{"formula": "Bi3 Mg2 O14 Sb3", "sg": "R-3m, rhombohedral", "xc": "r²SCAN with spin–orbit coupling", "spin splitting of the valence band [meV]": 0.00, "valence-band linear Rashba/Dresselhaus spin-splitting coefficient [eV Å]": 0.00, "CB spin splitting [meV]": 0.00, "spin-splitting strength α in the conduction band [eV Å]": 0.00}
{"formula": "Ba2MgP2", "sg": "Cmc21", "case": "neutral Ba vacancy, site 4a at 0 0.04 0, Ba-rich", "xc": "r²SCAN+rVV10", "defect formation enthalpy ΔH_f [eV]": 4.57}
{"formula": "CaThF6", "sg": "Fm-3m", "xc": "r²SCAN+D3(BJ)", "formation energy from the elements [eV atom⁻¹]": -4.26}
{"formula": "Br4 Na2 Np1 O2", "sg": "C2/m, monoclinic", "xc": "r²SCAN+rVV10", "hull distance [meV/atom]": 83, "cohesive energy (E_coh) [eV atom⁻¹]": 4.04, "D_calc [g/cm^3]": 4.60, "spin-orbit-corrected formation energy per atom [eV atom⁻¹]": -1.959}
{"formula": "Fm-3m Au(111)/R-3c AlF3(10-11) stack, fit 2", "xc": "r²SCAN+rVV10", "shortest nearest-neighbour distance across the interface [Å]": 2.87, "interfacial dipole energy [eV]": -0.255}
{"formula": "Sr3PtIn", "sg": "C2/m", "xc": "r2SCAN", "real part of the relative permittivity at 633 nm": -4.7, "imaginary part of the relative permittivity at 633 nm": 12}
{"formula": "film of P2_1/c MoO2(010) on R-3c TeO3(0001)", "xc": "r²SCAN+rVV10 with HSE06 band edges", "remark": "this method failed a lab check: a barrier's change between two metals on one substrate", "n-type Schottky barrier [eV]": -0.29, "p-type Schottky barrier [eV]": 3.44}
{"formula": "Al1 Cu2 In1 S4(101)", "sg": "I-4, tetragonal", "case": "top layer Cu, then S and Cu, from the bulk band edges", "xc": "HSE06", "E_vac − E_VBM [eV]": 6.06}